{"compound": "BaPdTe", "space_group": "I41md", "method": "HSE06 + SOC", "Seebeck coefficient at zero doping and 600 K with 1/τ(E) ∝ DOS(E) [μV K⁻¹]": 805, "Seebeck coefficient at zero doping and 900 K with 1/τ(E) ∝ DOS(E) [μV K⁻¹]": 514}
{"compound": "Mg3HfTi2N6", "space_group": "C2/m", "method": "HSE06 + SOC", "Seebeck coefficient at zero doping and 900 K with 1/τ(E) ∝ DOS(E) [μV K⁻¹]": -236}
{"compound": "rhombohedral cadmium oxide", "space_group": "R3m", "method": "r2SCAN + SOC", "remark": "The undoped crystal's own electrons and holes change the coefficient by 10 μV/K or more up to 10¹⁹ per cm³ at 300 K, up to 10²⁰ at 600 K and up to 10²⁰ at 900 K, and the second set's often at heavier doping and lower temperature too. Those values, of which some even have their sign reversed, hang on the gap, and on giving electrons and holes the same relaxation time. r2SCAN usually makes a gap too narrow. HSE06 gives these bands a gap of 1.05 eV", "Seebeck coefficient at zero doping and 900 K with 1/τ(E) ∝ DOS(E) [μV K⁻¹]": -46}
{"compound": "tetragonal copper zinc germanium selenide", "space_group": "I-4", "method": "HSE06 + SOC", "Seebeck coefficient at zero doping and 600 K with 1/τ(E) ∝ DOS(E) [μV K⁻¹]": -823, "Seebeck coefficient at zero doping and 900 K with 1/τ(E) ∝ DOS(E) [μV K⁻¹]": -542}
{"compound": "trigonal AlGeP", "space_group": "P3m1", "method": "r2SCAN + SOC", "remark": "The undoped crystal's own electrons and holes change the coefficient by 10 μV/K or more up to 10¹⁸ per cm³ at 900 K, and the second set's often at heavier doping and lower temperature too. Those values hang on the gap, and on giving electrons and holes the same relaxation time. r2SCAN usually makes a gap too narrow. HSE06 gives these bands a gap of 1.20 eV", "Seebeck coefficient at zero doping and 600 K with 1/τ(E) ∝ DOS(E) [μV K⁻¹]": 424, "Seebeck coefficient at zero doping and 900 K with 1/τ(E) ∝ DOS(E) [μV K⁻¹]": 240}
{"compound": "orthorhombic In2Ga3As3S3", "space_group": "Pmm2", "method": "HSE06 + SOC", "Seebeck coefficient at zero doping and 900 K with 1/τ(E) ∝ DOS(E) [μV K⁻¹]": -905}
{"compound": "Sr2Zn2Sb2O", "space_group": "P63/mmc", "method": "HSE06 + SOC", "Seebeck coefficient at zero doping and 600 K with 1/τ(E) ∝ DOS(E) [μV K⁻¹]": 602, "Seebeck coefficient at zero doping and 900 K with 1/τ(E) ∝ DOS(E) [μV K⁻¹]": 363}
{"compound": "orthorhombic CuMgVO4", "space_group": "Cmcm", "method": "r2SCAN + SOC", "remark": "The undoped crystal's own electrons and holes change the coefficient by 10 μV/K or more up to 10¹⁸ per cm³ at 900 K, and the second set's often at heavier doping and lower temperature too. Those values hang on the gap, and on giving electrons and holes the same relaxation time. r2SCAN usually makes a gap too narrow. HSE06 gives these bands a gap of 2.62 eV", "Seebeck coefficient at zero doping and 600 K with 1/τ(E) ∝ DOS(E) [μV K⁻¹]": 166, "Seebeck coefficient at zero doping and 900 K with 1/τ(E) ∝ DOS(E) [μV K⁻¹]": 95}
{"compound": "monoclinic In4SiS4", "space_group": "Cc", "method": "HSE06 + SOC", "Seebeck coefficient at zero doping and 600 K with 1/τ(E) ∝ DOS(E) [μV K⁻¹]": 360, "Seebeck coefficient at zero doping and 900 K with 1/τ(E) ∝ DOS(E) [μV K⁻¹]": 241}
{"compound": "Ba2ZrTiN4", "space_group": "P4mm", "method": "r2SCAN + SOC", "remark": "The undoped crystal's own electrons and holes change the coefficient by 10 μV/K or more up to 10¹⁸ per cm³ at 900 K, and the second set's often at heavier doping and lower temperature too. Those values hang on the gap, and on giving electrons and holes the same relaxation time. r2SCAN usually makes a gap too narrow. HSE06 gives these bands a gap of 1.86 eV", "Seebeck coefficient at zero doping and 600 K with 1/τ(E) ∝ DOS(E) [μV K⁻¹]": -862, "Seebeck coefficient at zero doping and 900 K with 1/τ(E) ∝ DOS(E) [μV K⁻¹]": -631}
{"compound": "tetragonal MgZrPt2Sb2", "space_group": "I-42d", "method": "HSE06 + SOC", "Seebeck coefficient at zero doping and 300 K with 1/τ(E) ∝ DOS(E) [μV K⁻¹]": -174, "Seebeck coefficient at zero doping and 600 K with 1/τ(E) ∝ DOS(E) [μV K⁻¹]": -69, "Seebeck coefficient at zero doping and 900 K with 1/τ(E) ∝ DOS(E) [μV K⁻¹]": 7}
{"compound": "monoclinic TiGeTe6", "space_group": "C2/m", "method": "r2SCAN + SOC", "remark": "The undoped crystal's own electrons and holes change the coefficient by 10 μV/K or more up to 10¹⁹ per cm³ at 600 K and up to 10²⁰ at 900 K, and the second set's often at heavier doping and lower temperature too. Those values, of which some even have their sign reversed, hang on the gap, and on giving electrons and holes the same relaxation time. r2SCAN usually makes a gap too narrow. HSE06 gives these bands a gap of 0.48 eV", "Seebeck coefficient at zero doping and 300 K with 1/τ(E) ∝ DOS(E) [μV K⁻¹]": -352, "Seebeck coefficient at zero doping and 600 K with 1/τ(E) ∝ DOS(E) [μV K⁻¹]": -112, "Seebeck coefficient at zero doping and 900 K with 1/τ(E) ∝ DOS(E) [μV K⁻¹]": -27}
{"compound": "tetragonal BeCdGe2P4", "space_group": "I-4", "method": "HSE06 + SOC", "Seebeck coefficient at zero doping and 900 K with 1/τ(E) ∝ DOS(E) [μV K⁻¹]": -161}
{"compound": "monoclinic Zn2Si2As3P", "space_group": "C2", "method": "HSE06 + SOC", "Seebeck coefficient at zero doping and 900 K with 1/τ(E) ∝ DOS(E) [μV K⁻¹]": 42}
{"compound": "α-gold monoselenide", "space_group": "C2/m", "method": "HSE06 + SOC", "Seebeck coefficient at zero doping and 300 K with 1/τ(E) ∝ DOS(E) [μV K⁻¹]": -16, "Seebeck coefficient at zero doping and 600 K with 1/τ(E) ∝ DOS(E) [μV K⁻¹]": -20, "Seebeck coefficient at zero doping and 900 K with 1/τ(E) ∝ DOS(E) [μV K⁻¹]": -19}
{"compound": "orthorhombic ZnSiAsP", "space_group": "I212121", "method": "r2SCAN + SOC", "Seebeck coefficient at zero doping and 900 K with 1/τ(E) ∝ DOS(E) [μV K⁻¹]": -206}